First-principles data

PET-OMat-S (machine-learned potential) run on MoPt2-type VPt2 (Immm) finished: cell volume = 88.20 Å³, number of formula units Z = 2
DFT-LDA run on orthorhombic CdMg₂ (#63) finished: unit cell volume (Z = 4) = 239.9 Å³, volume per atom = 19.99 Å³
r2SCAN+rVV10 run on cubic LiNi₄Hf (#216) finished: unit cell volume (Z = 4) = 296.0 Å³, volume per atom = 12.33 Å³
r²SCAN run on YPt4In (F-43m) finished: volume of the conventional unit cell = 436.9 Å³, number of atoms in the cell = 24, volume per atom = 18.20 Å³
r²SCAN run on Ba2PbMoO6 (R3) finished: unit cell volume (hexagonal axes, 30 atoms) = 482.7 Å³
r2SCAN+D4 run on orthorhombic iodine monochloride (#39) finished: unit cell volume (8 atoms) = 278.8 Å³
optB86b-vdW run on monoclinic Nb₂ScYO₈ (#3) finished: unit cell volume (12 atoms) = 144.8 Å³
r2SCAN+U run on rhombohedral GeVB₂O₆ (#148) finished: unit-cell volume (hexagonal axes, 30 atoms) = 269.1 Å³